Computed values

Q: What does DFT-r2SCAN give for Pd₁₃Si₂ [#2]?
A: The net moment is 0.00 μB/formula unit.